DFT (r2SCAN) run on ScHfZn6 (space group Amm2) finished: states at Fermi level with spin-orbit coupling = 0.37 per eV per atom, cohesive energy with spin-orbit coupling = 2.64 eV/atom
DFT (r2SCAN) run on Ag3AsO4 (space group R3c) finished: energy of formation = -0.75 eV/atom; vs measured: Ag3AsO4 (P-43n): formation enthalpy = -634.6 kJ/mol, or -0.82215 eV/atom